orthorhombic CoYLa [Immm, no. 71] was studied in GGA-PBEsol, where its cell volume V (Z = 4) equals 295.2 Å³.
Sc3ZrAl4 [Pmma] was studied in r²SCAN, where its unit cell volume (16 atoms) equals 308.0 Å³ and its volume per atom equals 19.25 Å³.
triclinic IrAlI$_{2}$Br$_{4}$ [P$\bar{1}$, no. 2] was studied in r²SCAN+rVV10, where its unit cell volume (Z = 2) equals 527.8 Å³ and its volume per atom equals 32.99 Å³.
Within r²SCAN+rVV10, LiAlO2 [P41212] is found to have a volume of the conventional unit cell of 165.0 Å³ and a number of atoms in the cell of 16.
Within GGA-PBE, rhombohedral Co$_{8}$Ge$_{5}$Si$_{3}$ [R3, no. 146] is found to have a unit cell volume (hexagonal axes) of 568.7 Å³, a number of formula units Z of 3 and a volume per atom of 11.85 Å³.
Within r²SCAN, hexagonal NbBeCsO$_{4}$ [P6$_{3}$, no. 173] is found to have a cell volume of 247.7 Å³ and a number of formula units Z of 2.
PdH [Fm-3m] was studied in r²SCAN, where its unit-cell volume equals 69.04 Å³ and its number of formula units Z equals 4.
ScZn2 [P6/mmm] was studied in r²SCAN+D3(BJ)-ATM, where its unit cell volume equals 50.56 Å³ and its number of formula units Z equals 1.
Within r²SCAN, monoclinic EuLa$_{2}$B$_{10}$O$_{19}$ [C2, no. 5] is found to have a unit cell volume of 675.8 Å³ and a number of formula units Z of 2.
rhombohedral Sc$_{2}$Y$_{2}$BN$_{5}$ [R3m, no. 160] was studied in GGA-PBEsol, where its conventional cell volume (hexagonal axes, Z = 3) equals 336.7 Å³.
orthorhombic carbon diselenide (CSe$_{2}$) [Pbcn, no. 60] was studied in rVV10, where its cell volume V equals 343.8 Å³ and its number of formula units Z equals 4.
Within PET-OMAD-S (machine-learned potential), hexagonal SnPd$_{2}$Zr [P6$_{3}$/mmc, no. 194] is found to have a volume of the unit cell of 145.0 Å³ and a number of atoms in the cell of 8.
monoclinic ZrSnNa$_{2}$Te$_{4}$ [P2/m, no. 10] was studied in r²SCAN, where its unit-cell volume (8 atoms) equals 246.1 Å³.
Within r²SCAN, orthorhombic Zn$_{7}$Ag$_{2}$ [Cmcm, no. 63] is found to have a unit-cell volume (Z = 4) of 529.6 Å³.
rhombohedral AgNaC$_{2}$N$_{2}$ [R$\bar{3}$m, no. 166] was studied in GGA-PBEsol, where its cell volume (hexagonal axes, 18 atoms) equals 309.0 Å³ and its volume per atom equals 17.17 Å³.
rhombohedral Sc$_{2}$GeSb [R$\bar{3}$m, no. 166] was studied in r²SCAN, where its conventional cell volume (hexagonal axes) equals 277.7 Å³, its number of formula units Z equals 3 and its volume per atom equals 23.14 Å³.